Calculated properties

Crystal, Symmetry, Method, Result
intermetallic CuCoAl, P-62m, r2SCAN, cell volume V (9 atoms) 108.1 Å³; volume per atom 12.01 Å³
intermetallic VW3, Fm-3m, PET-OMAD-S (machine-learned potential), cell volume (Z = 4) 240.6 Å³; volume per atom 15.04 Å³
Rh2Ir3Pt3, C222, MACE-MPA-0 (machine-learned potential), unit cell volume 234.6 Å³; number of formula units Z 2; volume per atom 14.66 Å³
rhodium tungsten oxide Rh2WO6, P42/mnm, r2SCAN, cell volume 194.2 Å³; number of atoms in the cell 18
Sc4ThGeN3, Cmcm, r2SCAN, unit cell volume (36 atoms) 577.1 Å³
dysprosium platinum oxide Dy2Pt2O7, Imma, r2SCAN, unit-cell volume 525.8 Å³; number of formula units Z 4; volume per atom 11.95 Å³
InGaB2Sb4, Amm2, HSE06, unit cell volume 389.5 Å³; number of formula units Z 2
VF2, P42/mnm, RPBE, volume of the conventional unit cell (6 atoms) 80.54 Å³; volume per atom 13.42 Å³